Computed values

DFT (r2SCAN) run on monoclinic Ti2Pd3Au2 (C2/m) finished: resistivity times mean free path along worst axis = 21.8 ×10⁻¹⁶ Ω m²
DFT (r2SCAN) run on tetragonal ordered Ba0.5Sr0.5Au (P4/mmm) finished: resistivity times mean free path along worst axis = 14.6 ×10⁻¹⁶ Ω m²
DFT (r2SCAN) run on tetragonal Ca2ZnIn (P4/mmm) finished: resistivity times mean free path along worst axis = 18.9 ×10⁻¹⁶ Ω m²
DFT (r2SCAN) run on hexagonal Mg3Ag3Ga2 (P-62m) finished: resistivity times mean free path along worst axis = 18.7 ×10⁻¹⁶ Ω m²
DFT (r2SCAN) run on orthorhombic SrPtAl2 (Cmcm) finished: resistivity times mean free path along worst axis = 22.9 ×10⁻¹⁶ Ω m²
DFT (r2SCAN) run on tetragonal NbNi12Ga3 (P4/mmm) finished: resistivity times mean free path along worst axis = 47.5 ×10⁻¹⁶ Ω m², spin polarisation of current = 8 %
DFT (r2SCAN) run on orthorhombic Co3Pt (Pmmm) finished: resistivity times mean free path along worst axis = 10.5 ×10⁻¹⁶ Ω m², spin polarisation of current = 44 %
DFT (r2SCAN) run on hexagonal YSc5Al3 (P63/mcm) finished: resistivity times mean free path along worst axis = 26.2 ×10⁻¹⁶ Ω m², spin polarisation of current = 15 %
DFT (r2SCAN) run on Sc2SiS (Cmcm) finished: resistivity times mean free path along worst axis = 29.5 ×10⁻¹⁶ Ω m²
DFT (r2SCAN) run on orthorhombic Sc2ZnSe (Cmcm) finished: resistivity times mean free path along worst axis = 23.6 ×10⁻¹⁶ Ω m²
DFT (r2SCAN) run on hexagonal CoRu3 (P-6m2) finished: resistivity times mean free path along worst axis = 5.87 ×10⁻¹⁶ Ω m², spin polarisation of current = -2 %
DFT (r2SCAN) run on SmMgIn (P-62m) finished: resistivity times mean free path along worst axis = 175 ×10⁻¹⁶ Ω m²
DFT (r2SCAN) run on hexagonal Zr2RhAl3 (P63/mmc) finished: resistivity times mean free path along worst axis = 24.9 ×10⁻¹⁶ Ω m², spin polarisation of current = 9 %
DFT (r2SCAN) run on YRu2Al2B (P4/mmm) finished: resistivity times mean free path along worst axis = 17.3 ×10⁻¹⁶ Ω m²
DFT (r2SCAN) run on tetragonal BaZn3Al4 (P4/mmm) finished: resistivity times mean free path along worst axis = 43.4 ×10⁻¹⁶ Ω m²
DFT (r2SCAN) run on Mn3GeN (I4/mcm) finished: resistivity times mean free path along worst axis = 21.6 ×10⁻¹⁶ Ω m², spin polarisation of current = -1 %